DFT results

formula & space group & case & functional & calculated smallest direct gap [eV] & observed \\
\hline
Fr$_{3}$KBr$_{4}$ & Cmmm, orthorhombic & ε_[010] = -1.5%, uniaxial & rSCAN & 4.310 & - \\
Mg$_{2}$CuAlSe$_{4}$ & I-42m, tetragonal & - & DD-r²SCANH & 3.088 & - \\
RbNaZn$_{2}$As$_{2}$ & P-3m1, trigonal & lattice parameters set to RbNaZn$_{2}$P$_{2}$ values & evGW0@PBEsol & 1.248 & - \\
C$_{8}$H$_{9}$NTe & P-1, triclinic & - & LDA & 1.573 & - \\
In2Al3PAs4 & Imm2 & - & HSE06 & 1.869 & - \\
ordered Cd$_{0.75}$Hg$_{0.25}$Te & R3m, rhombohedral & - & HSE06 & 0.918 & Cd0.75Hg0.25Te (alloy, F-43m): optical gap = 1.03 eV (film, electrodeposited, annealed at 300 C, optical absorption) \\
AlBN2 & Pmc21 & +0.5% biaxial strain in the (001) plane & WC & 4.555 & - \\
CH4N2Te & P4/nmm & - & HSE06+D3(BJ) & 3.806 & - \\
Sc3B2N5 & I-4m2 & - & PBEsol & 0.606 & - \\
β-GaN & - & +2.4% equibiaxial strain in (110) & PBEsol & 1.330 & unstrained GaN (zincblende, F-43m): band gap = 3.3 eV (0 K, direct) \\
Cu$_{2}$HfSe$_{3}$ & P2$_{1}$/m, monoclinic & - & HSE06+D3(BJ) & 1.167 & - \\
BaSr$_{2}$CaS$_{4}$ & P2/m, monoclinic & - & HSE06 & 3.306 & - \\